DFT results

C9H10AgClN6O4 [P-1, No. 2]; r2SCAN+rVV10; electron effective mass me* at 15° to [110]: 4.5 m_e; electron effective mass me* at 15° to [1−10]: 8.8 m_e
C4H8N2O3 [P21/c]; r2SCAN+rVV10; b-axis electron effective mass: 1.8 m_e; effective mass of electrons along the crystallographic c axis: 2.0 m_e; me* (⊥ bc): 5.4 m_e
VCrO3 [P1, No. 1]; r2SCAN+U; electron effective mass me* at 4° to [1−10]: 3.0 m_e; electron effective mass me* at 10° to [110]: 3.4 m_e
NaTl3(SeO4)2 [P-3m1]; r2SCAN meta-GGA; in-plane (ab) electron effective mass: 0.62 m_e; effective mass of electrons along the crystallographic c axis: 0.43 m_e
AlVO4 [Pnc2]; r2SCAN meta-GGA; effective electron mass in the a direction: 9.2 m_e; b-axis electron effective mass: 10 m_e; effective mass of electrons along the crystallographic c axis: 12 m_e
Fe8CoZn3O16 [P-4m2, No. 115]; r2SCAN+U; in-plane (ab) electron effective mass: 1.6 m_e
CrSbSe [P2_1/c, No. 14]; r2SCAN meta-GGA; effective electron mass in the a direction: 0.57 m_e; me* (⊥ ab): 1.4 m_e; b-axis electron effective mass: 3.0 m_e
PdBaTeO6 [P312, No. 149]; r2SCAN meta-GGA; in-plane (ab) electron effective mass: 1.6 m_e; effective mass of electrons along the crystallographic c axis: 7.0 m_e